KAsOF4 [P21/c]
functional: r²SCAN
elastic constant (C11): 18.6 GPa
elastic constant (C12): 11.2 GPa
elastic constant (C13): 13.2 GPa
elastic constant (C22): 31.9 GPa
elastic constant (C23): 14.0 GPa
elastic constant (C33): 59.4 GPa

Zn2CuMgSr [Imm2]
functional: r²SCAN
elastic constant (C11): 63.4 GPa
elastic constant (C12): 38.0 GPa
elastic constant (C13): 42.6 GPa
elastic constant (C22): 68.7 GPa
elastic constant (C23): 40.5 GPa
elastic constant (C33): 75.0 GPa

InSbSe [Cm]
functional: r²SCAN+rVV10 and r²SCAN
elastic constant (C44): 25.9 GPa
elastic constant (C55): 18.4 GPa
elastic constant (C66): 21.7 GPa
elastic constant (C15): 5.0 GPa
elastic constant (C25): 9.0 GPa
elastic constant (C35): -0.6 GPa

potassium hydride [Fm-3m]
functional: r²SCAN
elastic constant (C11): 32.2 GPa
elastic constant (C12): 5.7 GPa
elastic constant (C44): 10.0 GPa